Q: What does DFT (r2SCAN) give for SrCaZnSi3 in Fmmm?
A: The mean interband ε2 from 800 to 2500 nm is 14.

Task: estimate the r2SCAN+rVV10 result for Hf3Se2 in I4/mmm.
Answer: mean interband ε2 from 800 to 2500 nm 9.3